Calculated properties

potassium tetraamidozincate (K₂Zn(NH₂)₄) [P-1, #2] by r2SCAN → electron effective mass m* 0.46 m₀
NaLi₂AcBi₂ [P-3m1, #164] by WC (remark: doubtful: the gap is so narrow that the bands may be inverted) → electron effective mass m* 0.32 m₀